We ran AM05 on the (100) surface of YNbN2 in Pnma (8.4 Å film) and found that its surface electron affinity χ is 3.38 eV.
We ran r2SCAN meta-GGA on Nb₂Te₃O₁₁(011) in P2₁2₁2 (terminated by O (out of TeO₂), with O, O, Te, O, TeO (out of TeO₂) and O beneath, from the bulk band edges) and found that its surface electron affinity χ is 4.35 eV.
We ran r2SCAN meta-GGA on Pb₂CdSTe₂(112̄0) in P3̄m1 (4.3 Å film) and found that its surface electron affinity χ is 3.66 eV.
We ran HSE06 hybrid DFT on a (010)-oriented surface of titanium tin oxide Ti₃Sn₇O₂₀ in Cmmm (terminated by 5 O, with Ti₃Sn₇O₁₀ beneath, from the bulk band edges) and found that its surface electron affinity χ is 4.95 eV.
We ran r2SCAN meta-GGA on a (001)-oriented surface of hafnium titanate (HfTiO₄) in P1̄ (O-terminated, with O and Hf beneath, from the bulk band edges) and found that its surface electron affinity χ is 4.37 eV.
We ran r2SCAN meta-GGA on the (010) surface of SnP4O11 in Cmce (ending in Sn over 2 O, from the bulk band edges) and found that its surface electron affinity χ is 2.04 eV.
When a freestanding sheet of HfPt₄S₂Se₈ in Cm (2 layers) is calculated with rVV10 (remark: doubtful), the surface electron affinity χ is 5.06 eV.
When the (130) surface of CaSnO3 in Cmcm (ending in CaO over 2 O, from the bulk band edges) is calculated with HSE06 hybrid DFT, the surface electron affinity χ is 1.77 eV.
When a (010)-oriented surface of silver zinc iodide (Ag₂ZnI₄) in Pmn2₁ (Ag₂I₂-terminated, with Zn beneath, from the bulk band edges) is calculated with HSE06 hybrid DFT, the surface electron affinity χ is 3.49 eV.
When a (100)-oriented surface of cadmium mercury zinc telluride Cd₂Hg₂ZnTe₅ in I4̄m2 (6.8 Å film) is calculated with HSE06 hybrid DFT, the surface electron affinity χ is 3.75 eV.
We ran HSE06 hybrid DFT on a (102)-oriented surface of zinc beryllium oxide ZnBeO₂ in I4̄2d (O-terminated, with Zn₂Be₂O₂ beneath, from the bulk band edges) and found that its surface electron affinity χ is 2.87 eV.
When a (101̄)-oriented surface of gold fluoride Au₃F₈ in P2₁/c (F-terminated, with AuF₂ beneath, from the bulk band edges) is calculated with HSE06 hybrid DFT, the surface electron affinity χ is 5.74 eV.
We ran HSE06 hybrid DFT on AgC₅O₃NH₄S(101) in C2 (O-terminated, with H beneath, from the bulk band edges) and found that its surface electron affinity χ is 3.09 eV.
When a (110)-oriented surface of zinc beryllium telluride ZnBe₃Te₄ in P4̄3m (Be₂Te₂-terminated, with ZnBeTe₂ beneath, from the bulk band edges) is calculated with r2SCAN meta-GGA, the surface electron affinity χ is 3.19 eV.
When chalcopyrite-type LiPN₂(001) (terminated by a half layer of N, with LiP beneath, from the bulk band edges) is calculated with HSE06 hybrid DFT, the surface electron affinity χ is 2.13 eV.
We ran r2SCAN meta-GGA on a (011̄)-oriented surface of cupric tungstate (CuWO₄) in P1̄ (O-terminated, with Cu beneath, from the bulk band edges) and found that its surface electron affinity χ is 5.08 eV.